First-principles data

* Co3AlO6 in I4_1/amd, no. 141: r2SCAN volumetric mass density 5.34 g/cc, decomposition energy (negative if stable) 65 meV atom⁻¹, cohesive energy 5.24 eV/atom
* AlN in Fm-3m, -3% uniaxial strain along [110]: HSE06 volumetric mass density 4.244 g/cc, ⟨dNN⟩ 1.982 Å, shortest center-to-vertex distance in the N coordination polyhedron 1.982 Å, longest center-to-vertex distance in the N coordination polyhedron 2.042 Å, mean strain normal to the load axis 0.494 %; vs experiment: unstrained AlN (P63mc): density = 3.25 g/cm³ (ceramic)
* Fr2NiH2F2 in Fmmm: HSE06 volumetric mass density 5.122 g/cc, ⟨dNN⟩ 2.084 Å, a-axis lattice constant 8.292 Å, cell parameter along the b axis 8.993 Å, unit-cell parameter c 9.473 Å, avg. NN distance (H) 1.564 Å
* KSe4S5 in P-1, no. 2: r2SCAN+rVV10 volumetric mass density 3.20 g/cc, cohesive energy 2.90 eV/atom
* Re3OsO in P-3m1, no. 164: r2SCAN volumetric mass density 18.61 g/cc, decomposition energy (negative if stable) 21 meV atom⁻¹, cohesive energy 7.24 eV/atom, density of states at the Fermi level 0.39 per eV per atom
* a-Te0.64Si0.28Ge0.08: r2SCAN+rVV10 (remark: a learned potential made the glass) gravimetric density 4.499 g/cc, tensile modulus 17.989 GPa, CN_avg 2.727, average bond distance 2.558 Å, formation energy per atom (E_form) 0.031 eV/atom
* Rb10Ag3O4 in R-3m, no. 166: r2SCAN+rVV10 volumetric mass density 4.50 g/cc, decomposition energy (negative if stable) 59 meV atom⁻¹, cohesive energy 2.46 eV/atom, density of states at the Fermi level 0.14 per eV per atom
* La2Co17 in R-3m, no. 166: r2SCAN volumetric mass density 8.49 g/cc, cohesive energy 4.63 eV/atom, density of states at the Fermi level 0.95 per eV per atom
* RuGa2Al4 in Cmcm, no. 63: r2SCAN volumetric mass density 5.30 g/cc, decomposition energy (negative if stable) 65 meV atom⁻¹, cohesive energy 4.05 eV/atom, density of states at the Fermi level 0.23 per eV per atom
* amorphous Si63P25Y12 oxide: r2SCAN+rVV10 (remark: a learned potential made the glass) specific mass 2.66 g/cc
* RbY2AgS4 in Cmcm, no. 63: r2SCAN+rVV10 volumetric mass density 4.26 g/cc, decomposition energy (negative if stable) 22 meV atom⁻¹, cohesive energy 4.97 eV/atom
* Hf3TaMn2Au18 in I4mm: r2SCAN volumetric mass density 16.87 g/cc, ⟨dNN⟩ 2.907 Å, a-axis lattice constant 5.909 Å, unit-cell parameter c 24.65 Å, avg. distance from Hf to its 12 NNs 2.946 Å, avg. distance from Ta to its 12 NNs 2.929 Å
* a-Ge0.47Se0.28Te0.25: r2SCAN+rVV10 (remark: a learned potential made the glass) specific mass 5.16 g/cc
* MnReRh4Al6 in I4/mmm: r2SCAN volumetric mass density 8.389 g/cc, ⟨dNN⟩ 2.584 Å, a-axis lattice constant 4.199 Å, unit-cell parameter c 18.30 Å, avg. distance from Mn to its 8 NNs 2.625 Å, avg. distance from Re to its 8 NNs 2.625 Å
* Gd3Zn11 in Immm, no. 71: r2SCAN volumetric mass density 7.98 g/cc, decomposition energy (negative if stable) -1 meV atom⁻¹, cohesive energy 2.37 eV/atom, density of states at the Fermi level 0.44 per eV per atom
* SrBC2 in Pnma, no. 62: r2SCAN+rVV10 volumetric mass density 3.74 g/cc, decomposition energy (negative if stable) 30 meV atom⁻¹, cohesive energy 6.19 eV/atom
* manganese arsenide (MnAs) in Pnma, no. 62: PBEsol volumetric mass density 7.952 g/cc, ⟨dNN⟩ 2.331 Å, a-axis lattice constant 5.406 Å, cell parameter along the b axis 3.366 Å, unit-cell parameter c 5.962 Å, mean bond length between the As site and its 8 nearest neighbours 2.535 Å; vs experiment: MnAs (P63/mmc): density = 6.18 g/cm³
* Th2NiRu in P2_1/m, no. 11: r2SCAN volumetric mass density 11.73 g/cc, decomposition energy (negative if stable) -35 meV atom⁻¹, cohesive energy 6.19 eV/atom, density of states at the Fermi level 0.63 per eV per atom
* a-Sb0.53Se0.27Te0.13Ge0.07: r2SCAN+rVV10 (remark: a learned potential made the glass) gravimetric density 5.668 g/cc, tensile modulus 25.612 GPa, CN_avg 2.823, average bond distance 2.767 Å, formation energy per atom (E_form) -0.027 eV/atom
* a-Sn0.72Mg0.28O1.72: r2SCAN+rVV10 (remark: a learned potential made the glass) gravimetric density 5.816 g/cc, tensile modulus 131.972 GPa, average cation coordination 5.599, average bond distance 2.060 Å, formation energy per atom (E_form) -2.005 eV/atom
* Rh2TeO6 in P4_2/mnm, no. 136: r2SCAN+U volumetric mass density 7.27 g/cc, decomposition energy (negative if stable) 4 meV atom⁻¹
* C5H13Cl3N2Cd in P2_1, no. 4: HSE06+D3 volumetric mass density 1.932 g/cc, ⟨dNN⟩ 1.275 Å, a-axis lattice constant 6.975 Å, cell parameter along the b axis 8.269 Å, unit-cell parameter c 9.846 Å, angle β between the conventional lattice vectors a and c 104.4 deg
* amorphous silicon tantalum yttrium oxynitride (Ta/(Si+Ta+Y) = 0.26, Y/(Si+Ta+Y) = 0.14, N/(N+O) = 0.12): a learned potential specific mass 4.137 g/cc, number density n 68.550 atoms/nm³, mean coordination of the cations 4.643
* amorphous aluminum silicon oxynitride (Si/(Al+Si) = 0.39, N/(N+O) = 0.22): r2SCAN+rVV10 (remark: a learned potential made the glass) gravimetric density 2.893 g/cc, tensile modulus 137.646 GPa, average cation coordination 4.238, average bond distance 1.767 Å, formation energy per atom (E_form) -2.629 eV/atom